[r²SCAN+U] Na2PuBr6 [Pnnm]: magnetic moment per atom = 0.4 Bohr magnetons per atom